Within DFT-HSE06, B2Cu2S5Zn [P1] is found to have a unit cell volume (10 atoms) of 152.6 Å³.
Within MACE-MPA-0 (machine-learned potential), AgAl6Cu5 [Pmmm] is found to have a unit cell volume (Z = 1) of 167.6 Å³.
Al5PAs2Sb2 [R3m] was studied in PET-MAD-S 1.6 (machine-learned potential), where its unit cell volume (hexagonal axes, 30 atoms) equals 748.6 Å³ and its volume per atom equals 24.95 Å³.
Within DFT-PBE, PbVN2 [R-3m] is found to have a unit cell volume (hexagonal axes) of 159.4 Å³ and a number of formula units Z of 3.
Within r2SCAN+rVV10, Pd(NH3)4Cl2·4NH3 [P21/c] is found to have a unit cell volume of 642.6 Å³ and a number of formula units Z of 2.
LiBF4 (lithium tetrafluoroborate) [I-4] was studied in DFT-r2SCAN, where its unit cell volume (12 atoms) equals 176.2 Å³ and its volume per atom equals 14.68 Å³.
Within DFT-r2SCAN, Al6ClFK4O24Si6Tl4 [P23] is found to have a unit cell volume of 797.2 Å³, a number of atoms in the cell of 46 and a volume per atom of 17.33 Å³.
Within DFT-r2SCAN, AlAs2LiSi [R3m] is found to have a unit cell volume (hexagonal axes, 15 atoms) of 313.5 Å³.
BaPtSr [R-3m] was studied in vdW-DF-cx, where its unit cell volume (hexagonal axes) equals 612.7 Å³, its number of atoms in the cell equals 18 and its volume per atom equals 34.04 Å³.
CsCl-type MnHg [Pm-3m] was studied in DFT-r2SCAN, where its unit cell volume equals 36.50 Å³ and its number of atoms in the cell equals 2.
Within r2SCAN+D4, ordered InP0.4As0.6 [I-4m2] is found to have a unit cell volume (20 atoms) of 541.9 Å³ and a volume per atom of 27.09 Å³.
B2 NaCl [Pm-3m] was studied in DFT-r2SCAN, where its unit cell volume equals 41.64 Å³ and its number of atoms in the cell equals 2.
Within r2SCAN+rVV10, CrO6RuSr2 [R-3] is found to have a unit cell volume (hexagonal axes, 30 atoms) of 348.3 Å³.
Ag3Bi2Ni3 [Pm] was studied in DFT-PBE, where its unit cell volume (Z = 1) equals 145.4 Å³.
Within r2SCAN+rVV10, I3RbTi [P6_3/mmc] is found to have a unit cell volume (10 atoms) of 377.4 Å³.
Within r2SCAN+rVV10, GdP2Rb2S7 [C2] is found to have a unit cell volume of 1306 Å³ and a number of formula units Z of 4.
ordered InP0.5Sb0.5 [R3m] was studied in SevenNet-l3i5 (machine-learned potential), where its unit cell volume (hexagonal axes) equals 379.2 Å³, its number of atoms in the cell equals 12 and its volume per atom equals 31.60 Å³.
YAuPb [F-43m] was studied in DFT (LDA), where its unit cell volume (Z = 4) equals 296.2 Å³.
Within DFT-r2SCAN, CMgY2 [P6_3/mmc] is found to have a unit cell volume (Z = 2) of 191.8 Å³.
CrZn2 [P6_3/mmc] was studied in DFT-r2SCAN, where its unit cell volume equals 170.6 Å³ and its number of formula units Z equals 4.
Within DFT-r2SCAN, Ga2O2Ti [P-3m1] is found to have a unit cell volume (Z = 1) of 82.95 Å³.
LiMn [Pm-3m] was studied in MACE-MPA-0 (machine-learned potential) (remark: not the ground state), where its unit cell volume equals 29.65 Å³ and its number of formula units Z equals 1.
TlPbPS4 [Pnma] was studied in r2SCAN+rVV10, where its unit cell volume (28 atoms) equals 699.4 Å³ and its volume per atom equals 24.98 Å³.
BaPbW2O6 [Fm-3m] was studied in PET-OMAD-S (machine-learned potential), where its unit cell volume equals 515.4 Å³ and its number of atoms in the cell equals 40.
Within DFT-PBE, N2NbRb [I-42d] is found to have a unit cell volume of 321.1 Å³ and a number of formula units Z of 4.
CdSi2 [P-3m1] was studied in DFT-PBEsol, where its unit cell volume (3 atoms) equals 57.61 Å³ and its volume per atom equals 19.20 Å³.
B2CLaPd2 [I4/mmm] was studied in DFT-r2SCAN, where its unit cell volume equals 161.4 Å³ and its number of atoms in the cell equals 12.
HfO3Zn [R-3] was studied in WC, where its unit cell volume (hexagonal axes) equals 344.2 Å³, its number of atoms in the cell equals 30 and its volume per atom equals 11.47 Å³.
RhAs3 (rhodium triarsenide) [Im-3] was studied in PBEsol, at 300 K with vibrations, on the crystal relaxed again in that, where its unit cell volume equals 609.0 Å³ and its number of formula units Z equals 8.
Within DFT-HSE06, CdCl2F2Rb2 [I4/mmm] is found to have a unit cell volume of 342.3 Å³ and a number of atoms in the cell of 14.
Al5Cu3 [Amm2] was studied in DFT-HSE06, where its unit cell volume equals 230.3 Å³ and its number of atoms in the cell equals 16.
ordered PbTe0.25S0.75 [Pm-3m] was studied in PW91, where its unit cell volume equals 234.1 Å³ and its number of atoms in the cell equals 8.